First-principles data

- KSi2P3 (C2/c): DFT-HSE06 calculated energy gap 1.67 eV